At the r2SCAN meta-GGA level, TiV₂Ni (P4mm) shows a nearest neighbours (V–V) of 2.54 Å, a nearest neighbours (Ti–Ni) of 2.59 Å and a nearest neighbours (V–Ni) of 2.59 Å.
At the r2SCAN+rVV10 level, PtBi₃ (P2₁/m) shows a nearest neighbours (Pt–Bi) of 2.79 Å.